Simulation summary

r²SCAN predicts that Nb5Mo4Mn (#123) has a cell volume (Z = 1) of 164.6 Å³. r²SCAN predicts that La2AcGaN4 (#63) has a conventional cell volume (Z = 4) of 552.3 Å³.